{"formula": "cubic PbTiO3", "sg": "Pm-3m", "xc": "WC", "conventional cell volume [Å³]": 60.40, "number of atoms in the cell": 5}
{"formula": "Pt2RhAl", "sg": "P4/mmm", "xc": "r2SCAN meta-GGA", "conventional cell volume (4 atoms) [Å³]": 57.40}
{"formula": "LiCl", "sg": "I-43d", "xc": "r2SCAN+rVV10", "conventional cell volume [Å³]": 471.1, "number of atoms in the cell": 24, "volume per atom [Å³]": 19.63}
{"formula": "wurtzite SiGe", "sg": "P63mc", "xc": "Tersoff (force field)", "conventional cell volume [Å³]": 85.09, "number of formula units Z": 2, "volume per atom [Å³]": 21.27}
{"formula": "VCuNi", "sg": "P-6m2", "xc": "vdW-DF", "conventional cell volume [Å³]": 37.92, "number of atoms in the cell": 3}
{"formula": "Pt5NiGe3", "sg": "Amm2", "xc": "DFT (PBEsol)", "conventional cell volume (18 atoms) [Å³]": 264.1}
{"formula": "C4H12F4O2S2Sn2", "sg": "P-1", "xc": "r2SCAN+D3(BJ)-ATM", "conventional cell volume (26 atoms) [Å³]": 302.9}
{"formula": "cubic Laves phase YRh2", "xc": "DFT (PBEsol)", "conventional cell volume [Å³]": 412.4, "number of formula units Z": 8}